Mg3FeSi2O8 (space group Pmc21), at 600 K
functional: r²SCAN+U
lattice thermal conductivity within one 100 nm grain (a): 4.0 W/(m K)
lattice thermal conductivity within one 100 nm grain (b): 4.0 W/(m K)
lattice thermal conductivity within one 100 nm grain (c): 2.2 W/(m K)

kyawthuite (bismuth antimonate), at T = 300 K
functional: r2SCAN meta-GGA
lattice thermal conductivity within one 100 nm grain (a): 3.8 W/(m K)
lattice thermal conductivity within one 100 nm grain (b): 2.3 W/(m K)
lattice thermal conductivity within one 100 nm grain (c): 4.0 W/(m K)

La2MgTiO6 (space group P21/c), at 600 K
functional: r2SCAN meta-GGA
lattice thermal conductivity within one 100 nm grain (a): 2.1 W/(m K)
lattice thermal conductivity within one 100 nm grain (b): 1.9 W/(m K)
lattice thermal conductivity within one 100 nm grain (c): 2.1 W/(m K)

CaCoGe2O6 (space group #15), at T = 600 K
functional: r²SCAN+U
lattice thermal conductivity within one 100 nm grain (a): 2.3 W/(m K)
lattice thermal conductivity within one 100 nm grain (b): 2.0 W/(m K)
lattice thermal conductivity within one 100 nm grain (c): 3.1 W/(m K)

CoTi2O2(PO4)2 (space group #14), at T = 600 K
functional: r²SCAN+U
lattice thermal conductivity within one 100 nm grain (a): 2.6 W/(m K)
lattice thermal conductivity within one 100 nm grain (b): 2.3 W/(m K)
lattice thermal conductivity within one 100 nm grain (c): 2.5 W/(m K)

CaIn2SnO6 (space group #146), at T = 300 K
functional: r2SCAN meta-GGA
lattice thermal conductivity within one 100 nm grain (a): 5.5 W/(m K)
lattice thermal conductivity within one 100 nm grain (b): 5.5 W/(m K)
lattice thermal conductivity within one 100 nm grain (c): 5.1 W/(m K)

Na2Zn(PO4)(OH) (space group #14), at T = 300 K
functional: r2SCAN meta-GGA
lattice thermal conductivity within one 100 nm grain (c): 1.2 W/(m K)

SrGeRuO5 (space group #15), at T = 300 K
functional: r2SCAN meta-GGA
lattice thermal conductivity within one 100 nm grain (a): 4.0 W/(m K)
lattice thermal conductivity within one 100 nm grain (b): 3.5 W/(m K)
lattice thermal conductivity within one 100 nm grain (c): 3.6 W/(m K)

Sm2ThS5 (space group #62), at T = 300 K
functional: r2SCAN meta-GGA
lattice thermal conductivity within one 100 nm grain (a): 1.2 W/(m K)
lattice thermal conductivity within one 100 nm grain (b): 1.5 W/(m K)
lattice thermal conductivity within one 100 nm grain (c): 1.4 W/(m K)

Ni2ScSbO6 (space group R3), at 600 K
functional: r²SCAN+U
lattice thermal conductivity within one 100 nm grain (a): 4.3 W/(m K)
lattice thermal conductivity within one 100 nm grain (b): 4.3 W/(m K)
lattice thermal conductivity within one 100 nm grain (c): 4.4 W/(m K)

Cu2B2Se3S (space group #5), at T = 300 K
functional: r2SCAN meta-GGA
lattice thermal conductivity within one 100 nm grain (a): 3.2 W/(m K)
lattice thermal conductivity within one 100 nm grain (b): 3.4 W/(m K)
lattice thermal conductivity within one 100 nm grain (c): 3.2 W/(m K)

NiAsO4 (space group #109), at T = 300 K
functional: r²SCAN+U
lattice thermal conductivity within one 100 nm grain (a): 7.7 W/(m K)
lattice thermal conductivity within one 100 nm grain (b): 7.7 W/(m K)
lattice thermal conductivity within one 100 nm grain (c): 15 W/(m K)

Cu3(AsO4)2 (space group P-1), at 600 K
functional: r2SCAN meta-GGA
lattice thermal conductivity within one 100 nm grain (a): 3.2 W/(m K)
lattice thermal conductivity within one 100 nm grain (b): 1.7 W/(m K)
lattice thermal conductivity within one 100 nm grain (c): 2.9 W/(m K)

Ag2CuFeO4 (space group #10), at T = 300 K
functional: r²SCAN+U
lattice thermal conductivity within one 100 nm grain (a): 12 W/(m K)
lattice thermal conductivity within one 100 nm grain (b): 13 W/(m K)
lattice thermal conductivity within one 100 nm grain (c): 14 W/(m K)

phenakite-type beryllium phosphorus nitride, at T = 600 K
functional: r2SCAN meta-GGA
lattice thermal conductivity within one 100 nm grain (a): 13 W/(m K)
lattice thermal conductivity within one 100 nm grain (b): 13 W/(m K)
lattice thermal conductivity within one 100 nm grain (c): 23 W/(m K)

InAlTe3 (space group #9), at T = 600 K
functional: r²SCAN+rVV10
lattice thermal conductivity within one 100 nm grain (a): 0.87 W/(m K)
lattice thermal conductivity within one 100 nm grain (b): 0.64 W/(m K)
lattice thermal conductivity within one 100 nm grain (c): 1.0 W/(m K)

CaMnOS (space group #36), at T = 300 K
functional: r2SCAN meta-GGA
lattice thermal conductivity within one 100 nm grain (a): 4.7 W/(m K)
lattice thermal conductivity within one 100 nm grain (b): 2.7 W/(m K)
lattice thermal conductivity within one 100 nm grain (c): 2.6 W/(m K)

Cu3AsSe2S2 (space group #5), at T = 300 K
functional: r2SCAN meta-GGA
lattice thermal conductivity within one 100 nm grain (a): 1.8 W/(m K)
lattice thermal conductivity within one 100 nm grain (b): 2.0 W/(m K)
lattice thermal conductivity within one 100 nm grain (c): 2.0 W/(m K)

BaMg2(PO4)2 (space group #148), at T = 600 K
functional: r2SCAN meta-GGA
lattice thermal conductivity within one 100 nm grain (a): 3.0 W/(m K)
lattice thermal conductivity within one 100 nm grain (b): 3.0 W/(m K)
lattice thermal conductivity within one 100 nm grain (c): 1.1 W/(m K)

AuGaSe2 (space group Cc), at 300 K
functional: r²SCAN+rVV10
lattice thermal conductivity within one 100 nm grain (a): 1.0 W/(m K)
lattice thermal conductivity within one 100 nm grain (b): 0.58 W/(m K)
lattice thermal conductivity within one 100 nm grain (c): 0.72 W/(m K)

Ba2CaAg2S4 (space group C2/m), at 300 K
functional: r²SCAN+rVV10
lattice thermal conductivity within one 100 nm grain (a): 0.73 W/(m K)
lattice thermal conductivity within one 100 nm grain (b): 1.2 W/(m K)
lattice thermal conductivity within one 100 nm grain (c): 0.70 W/(m K)

trimagnesium dinitride (space group #194), at T = 300 K
functional: r2SCAN meta-GGA
lattice thermal conductivity within one 100 nm grain (a): 7.2 W/(m K)
lattice thermal conductivity within one 100 nm grain (b): 7.2 W/(m K)
lattice thermal conductivity within one 100 nm grain (c): 10 W/(m K)

ZnGaPS (space group #160), at T = 600 K
functional: r2SCAN meta-GGA
lattice thermal conductivity within one 100 nm grain (a): 6.1 W/(m K)
lattice thermal conductivity within one 100 nm grain (b): 6.1 W/(m K)
lattice thermal conductivity within one 100 nm grain (c): 5.4 W/(m K)

ramsdellite MnO2 (space group Pnma), at 300 K
functional: r²SCAN+U
lattice thermal conductivity within one 100 nm grain (a): 20 W/(m K)
lattice thermal conductivity within one 100 nm grain (b): 60 W/(m K)
lattice thermal conductivity within one 100 nm grain (c): 16 W/(m K)